DFT results

GeP, two-dimensional crystal, two layers, parallel, P over Ge; LDA; adhesion energy between the two layers 0.237 J m-2
GaTeSiAs, two-dimensional crystal, two layers, parallel, Te over Te; rev-vdW-DF2; adhesion energy between the two layers 0.279 J m-2
PbAt2, sheet, two layers, parallel, At over Pb; rev-vdW-DF2; adhesion energy between the two layers 0.197 J m-2